CsHgSbCl6 (P312); r2SCAN+rVV10; volume of the conventional unit cell (Z = 1): 314.6 Å³
Zr2CrCoIr2Al2 (P-4m2, no. 115); r2SCAN meta-GGA; unit cell volume (8 atoms): 124.2 Å³
Fe6CoPd5 (Immm, no. 71); r2SCAN meta-GGA; conventional cell volume: 320.9 Å³; number of formula units Z: 2
NbRh3 (P63/mmc, no. 194); rVV10; unit-cell volume: 121.8 Å³; number of atoms in the cell: 8; volume per atom: 15.23 Å³
Na5Mn5P4N (Pmmn, no. 59); r2SCAN meta-GGA; unit cell volume (30 atoms): 535.2 Å³; volume per atom: 17.84 Å³
LiHSe (R3m, no. 160); PET-OMAD-S (machine-learned potential); volume of the conventional unit cell (hexagonal axes): 132.9 Å³; number of formula units Z: 3
CsMgBr3 (P63/mmc, no. 194); LAK; unit cell volume: 328.6 Å³; number of formula units Z: 2
Cd3Hg2Zn3S8 (P3m1, no. 156); DFT-LDA; conventional cell volume: 358.8 Å³; number of formula units Z: 1
KTlIn2Te4 (I422, no. 97); r2SCAN+rVV10; cell volume (16 atoms): 529.6 Å³
ZrTa2C (P63/mmc); r2SCAN+SOC; unit-cell volume: 129.3 Å³; number of atoms in the cell: 8
LiCuBr2 (Pmn21); PET-OMAD-S (machine-learned potential); cell volume V: 184.1 Å³; number of atoms in the cell: 8
GaAl6BN8 (P-4m2, no. 115); PET-OMat-S (machine-learned potential); cell volume: 162.2 Å³; number of atoms in the cell: 16